Ga3AlSb4 in P-43m, #215, substitutional O on the Sb site, at the chemical potential limit most favorable to the defect; r²SCAN+rVV10 with HSE06 band edges (remark: further charges may be stable); formation energy at the VBM for charge state +1: 3.91 eV; formation energy at the VBM for charge state 0: 4.41 eV; formation energy at the VBM for charge state -1: 4.75 eV